DFT results

crystal, symmetry, theory, computed band gap [eV]
Cd2AuSbS4, P-3m1, DFT-HSE06, 1.06